First-principles data

With r2SCAN + spin-orbit coupling, we obtain for Cu2ZnSiSeS3 [Cm, monoclinic] a ni(900 K) of 9.3e+15 per cm³. With r2SCAN + spin-orbit coupling, we obtain for HfTi2Pt4Sb4 [I-42m, tetragonal] (remark: The undoped crystal's own electrons and holes change the coefficient by 10 μV/K or more up to 10¹⁹ per cm³ at 900 K, and the second set's often at heavier doping and lower temperature too. Those values hang on the gap, and on giving electrons and holes the same relaxation time. HSE06 gives these bands a gap of 1.36 eV) a ni(600 K) of 2.7e+16 per cm³ and a ni(900 K) of 1.3e+18 per cm³. With HSE06 + spin-orbit coupling, we obtain for Mg4GeSi [P4/mmm, tetragonal] a ni(300 K) of 4.3e+15 per cm³, a ni(600 K) of 7.2e+17 per cm³ and a ni(900 K) of 5.7e+18 per cm³. With r2SCAN + spin-orbit coupling, we obtain for 2H-AgGaO2 (remark: The undoped crystal's own electrons and holes change the coefficient by 10 μV/K or more up to 10¹⁸ per cm³ at 900 K, and the second set's often at heavier doping and lower temperature too. Those values hang on the gap, and on giving electrons and holes the same relaxation time. r2SCAN usually makes a gap too narrow. HSE06 gives these bands a gap of 2.05 eV) a ni(900 K) of 1.9e+17 per cm³. With r2SCAN + spin-orbit coupling, we obtain for ZrP2 [Pnma, orthorhombic] (remark: The undoped crystal's own electrons and holes change the coefficient by 10 μV/K or more up to 10²¹ per cm³ at 300 K, up to 10²¹ at 600 K and up to 10²¹ at 900 K, and the second set's often at heavier doping and lower temperature too. Those values, of which some even have their sign reversed, hang on the overlap, and on giving electrons and holes the same relaxation time. r2SCAN can close a real gap. HSE06 gives these bands no gap) a ni(300 K) of 5.3e+20 per cm³, a ni(600 K) of 5.9e+20 per cm³ and a ni(900 K) of 6.8e+20 per cm³. With r2SCAN + spin-orbit coupling, we obtain for Ca2Zn2P3 [C2/m, monoclinic] (remark: The undoped crystal's own electrons and holes change the coefficient by 10 μV/K or more up to 10¹⁸ per cm³ at 600 K and up to 10¹⁹ at 900 K, and the second set's often at heavier doping and lower temperature too. Those values hang on the gap, and on giving electrons and holes the same relaxation time. r2SCAN usually makes a gap too narrow. HSE06 gives these bands a gap of 0.98 eV) a ni(300 K) of 3.2e+14 per cm³, a ni(600 K) of 2.7e+17 per cm³ and a ni(900 K) of 3.2e+18 per cm³. With r2SCAN + spin-orbit coupling, we obtain for HgC12N6H8Br2 [P-1, triclinic] (remark: The undoped crystal's own electrons and holes change the coefficient by 10 μV/K or more up to 10¹⁸ per cm³ at 900 K, and the second set's often at heavier doping and lower temperature too. Those values hang on the gap, and on giving electrons and holes the same relaxation time. r2SCAN usually makes a gap too narrow. HSE06 gives these bands a gap of 2.51 eV) a ni(900 K) of 1.7e+17 per cm³. Calculations on Cs2PdI2Cl4 [I4/mmm] with HSE06 + spin-orbit coupling yield a ni(900 K) of 5.5e+16 per cm³.